compound & space group & theory & result \\
\hline
TlVI$_3$ & P6$_3$/mmc, No. 194 & r2SCAN+rVV10 & unit-cell volume 349.5 Å³; number of atoms in the cell 10 \\
RhIr$_2$ & I4/mmm, No. 139 & r2SCAN meta-GGA & unit-cell volume (6 atoms) 84.24 Å³; volume per atom 14.04 Å³ \\
LuSc$_5$Se$_4$S$_4$ & P$\bar{1}$, No. 2 & MACE-MPA-0 (machine-learned potential) & unit-cell volume (Z = 1) 305.4 Å³ \\
Rb$_4$KAgTe$_2$H$_2$ & I4/mmm, No. 139 & DFT-LDA & unit-cell volume 570.4 Å³; number of atoms in the cell 20 \\
Ba$_2$CuAsP & Pmmn, No. 59 & r2SCAN+rVV10 & unit-cell volume 285.0 Å³; number of formula units Z 2 \\
TiYSc2O6 & R32 & DFT (PBE) & unit-cell volume (hexagonal axes, 30 atoms) 374.6 Å³; volume per atom 12.49 Å³ \\
Mn$_4$SiP$_8$ & I4$_1$/a, No. 88 & DFT (PBE) & unit-cell volume (52 atoms) 799.8 Å³ \\
Han purple & I4$_1$/acd, No. 142 & r2SCAN meta-GGA & unit-cell volume (Z = 16) 2242 Å³ \\
FeSb3 & Im-3 & r2SCAN meta-GGA & unit-cell volume (32 atoms) 771.1 Å³; volume per atom 24.10 Å³ \\
InGa$_2$P$_3$ & I$\bar{4}$m2, No. 119 & PET-OMat-S (machine-learned potential) & unit-cell volume (12 atoms) 271.6 Å³; volume per atom 22.63 Å³ \\
Fe$_3$Al$_7$N$_{10}$ & R3m, No. 160 & r2SCAN meta-GGA & unit-cell volume (hexagonal axes) 636.0 Å³; number of formula units Z 3 \\
Ti$_3$Mo & Immm, No. 71 & r2SCAN+SOC & unit-cell volume 133.0 Å³; number of atoms in the cell 8; volume per atom 16.63 Å³ \\